Simulation summary

Within PBEsol, Ba2CaTeO6 [I4/m] is found to have a volume of the conventional unit cell of 293.9 Å³ and a number of atoms in the cell of 20.